Simulation summary

MgTeO4 [P2/c], O self-interstitial / r2SCAN with HSE06 band edges (remark: further charges may be stable) / zero-phonon energy for electron capture at a centre of charge +1: 2.38 eV / Franck–Condon relaxation energy on electron trapping by the +1 charge state: 2.07 eV
C12H10O2 [P2_1/c] / HSE06 / calculated VBM–CBM gap: 3.27 eV
Al2Y [Cmmm] / r²SCAN / rigidity modulus: 48 GPa / elastic modulus (E): 118 GPa
amorphous Mg43Si31Al26 oxide / a learned potential / density: 2.718 g cm⁻³ / atomic density: 81.172 atoms/nm³ / mean coordination of the cations: 4.414
amorphous La2O3-MgO (molar ratio 60:40) / r2SCAN+rVV10 (remark: a learned potential made the glass; this method failed its lab check; its conductivities tend to be low) / AF thermal conductivity at room temperature: 0.747 W/m-K / thermal diffusivity κ/(ρc) at room temperature: 0.350 mm²/s
Ba6Te3SeS2 [C2/m], evaluated at temperature T = 600 K / r2SCAN+rVV10 / median mean free path of heat-carrying phonons: 17 nm / median group velocity of heat-carrying phonons: 1.7 km s⁻¹ / median τ of heat-carrying phonons: 8.3 ps
SrLiAs [Pnma], conduction-band electrons / r2SCAN with spin–orbit coupling / maximum power factor per unit relaxation time (PF/τ) for Seebeck magnitudes ≥ 100 μV/K at room temperature: 9.9 ×10¹⁰ W/(m K² s)
Sr4ZnIn, (110) film, about 8 Å thick, with Ga for the outermost In / r²SCAN / electronic density of states near the Fermi level (within about 0.2 eV): 0.848 states/eV per atom
CaSr5O6 [C2/m], -3% equibiaxial strain in (010) / LDA / calculated VBM–CBM gap: 2.98 eV
Ni2Fe3 [P4/mmm] / r²SCAN / dNN(Fe–Fe): 2.50 Å / closest Fe–Ni contact distance: 2.50 Å / dNN(Ni–Ni): 2.50 Å
ordered Sn0.25Si0.75 [P3m1], -2% uniaxial strain parallel to [0001] / PET-OMat-S (machine-learned potential) / average lattice thermal conductivity at room temperature: 39.27 W/m-K / κ_lat ⊥ c at room temperature: 45.58 W/m-K / lattice contribution to the c-axis thermal conductivity at room temperature: 26.66 W/m-K / directionally averaged lattice thermal conductivity at room temperature without isotope scattering: 43.35 W/m-K
In0.1875Al0.6875Ga0.125N/AlN on AlN(0001) / HSE06 with spin–orbit coupling (remark: this method failed a lab check: barrier for holes) / valence band discontinuity ΔEv (positive if higher in In0.1875Al0.6875Ga0.125N): 0.502 eV